Compound	Space group	Method	Remark	Result
InIr2Mg2	#127	DFT (r2SCAN)	-	energy above the convex hull 79 meV atom⁻¹; atomization energy per atom 4.34 eV atom⁻¹; density of states at the Fermi level 0.18 per eV per atom; γ_band 2.10 mJ/(mol K²); volumetric mass density 9.95 g/cm³; E_form (SOC) -0.304 eV atom⁻¹
Y2ZnGa8	P4/mmm	DFT (r2SCAN)	-	energy above the convex hull 88 meV atom⁻¹; atomization energy per atom 3.30 eV atom⁻¹; density of states at the Fermi level 0.33 per eV per atom; γ_band 8.6 mJ/(mol K²); volumetric mass density 6.37 g/cm³
Sc2IrPtGa4	Amm2	DFT (r2SCAN)	-	energy above the convex hull 12 meV atom⁻¹; atomization energy per atom 4.90 eV atom⁻¹; density of states at the Fermi level 0.49 per eV per atom; γ_band 9.20 mJ/(mol K²); volumetric mass density 9.35 g/cm³; E_form (SOC) -0.869 eV atom⁻¹
CrCdF6	#148	r²SCAN+U	-	constant-volume heat capacity (Cv, 50 K) 40.0 J/(mol K); constant-volume heat capacity (Cv, 100 K) 84.0 J/(mol K); constant-volume heat capacity (Cv, 200 K) 140.0 J/(mol K); constant-volume heat capacity (Cv, 298 K) 165.6 J/(mol K); constant-volume heat capacity (Cv, 600 K) 189.6 J/(mol K); constant-volume heat capacity (Cv, 1000 K) 196.0 J/(mol K)
Al9Mg2La	#166	DFT (r2SCAN)	-	energy above the convex hull 22 meV atom⁻¹; atomization energy per atom 3.45 eV atom⁻¹; density of states at the Fermi level 0.46 per eV per atom; γ_band 13.1 mJ/(mol K²); volumetric mass density 3.11 g/cm³
Ru5Nb6Ta	#65	DFT (r2SCAN)	-	energy above the convex hull 74 meV atom⁻¹; atomization energy per atom 6.74 eV atom⁻¹; density of states at the Fermi level 0.92 per eV per atom; γ_band 26.0 mJ/(mol K²); volumetric mass density 10.71 g/cm³; E_form (SOC) -0.242 eV atom⁻¹
glassy Sb58Ge5S37	-	r²SCAN+rVV10	a learned potential made the glass	lattice vibrational entropy at 300 K 4.91 k_B per atom; zero point energy EZP 27.4 meV atom⁻¹
GaZn2O2N	#36	DFT (r2SCAN)	-	vibrational contribution to the entropy at 50 K 7.2 J/(mol K); vibrational contribution to the entropy at 100 K 30.6 J/(mol K); vibrational contribution to the entropy at 200 K 79.2 J/(mol K); vibrational contribution to the entropy at 298 K 120.6 J/(mol K); vibrational contribution to the entropy at 600 K 210.6 J/(mol K); vibrational contribution to the entropy at 1000 K 283.8 J/(mol K)
TiMn2Na3Se6	#12	DFT (r2SCAN)	-	energy above the convex hull 5 meV atom⁻¹; atomization energy per atom 3.63 eV atom⁻¹; density of states at the Fermi level 0.31 per eV per atom; γ_band 8.8 mJ/(mol K²); volumetric mass density 4.48 g/cm³
Bi3Sr6O	#36	r²SCAN+rVV10	-	energy above the convex hull 147 meV atom⁻¹; atomization energy per atom 3.58 eV atom⁻¹; density of states at the Fermi level 0.40 per eV per atom; γ_band 9.4 mJ/(mol K²); volumetric mass density 4.96 g/cm³; E_form (SOC) -1.349 eV atom⁻¹
Pt2PdMg4	#166	DFT (r2SCAN)	-	energy above the convex hull 20 meV atom⁻¹; atomization energy per atom 3.96 eV atom⁻¹; density of states at the Fermi level 0.30 per eV per atom; γ_band 4.90 mJ/(mol K²); volumetric mass density 8.07 g/cm³; E_form (SOC) -0.741 eV atom⁻¹
amorphous Hf59Ti29Y12 oxide	-	r²SCAN+rVV10	a learned potential made the glass	lattice vibrational entropy at 300 K 2.32 k_B per atom; zero point energy EZP 69.4 meV atom⁻¹
Ga6IrMg2	#164	DFT (r2SCAN)	-	energy above the convex hull 68 meV atom⁻¹; atomization energy per atom 3.30 eV atom⁻¹; density of states at the Fermi level 0.27 per eV per atom; γ_band 5.85 mJ/(mol K²); volumetric mass density 7.12 g/cm³; E_form (SOC) -0.228 eV atom⁻¹
TiHf2Te6	#164	PBEsol+DMFT	-	electronic specific heat coefficient 7.380 mJ/(mol K²)
Y2NiIr3	R-3m	DFT (r2SCAN)	-	energy above the convex hull 0.0 meV atom⁻¹; atomization energy per atom 6.50 eV atom⁻¹; density of states at the Fermi level 0.65 per eV per atom; γ_band 9.24 mJ/(mol K²); volumetric mass density 13.16 g/cm³; E_form (SOC) -0.791 eV atom⁻¹
AlCuRh2	#225	PBEsol+DMFT	-	electronic specific heat coefficient 8.852 mJ/(mol K²)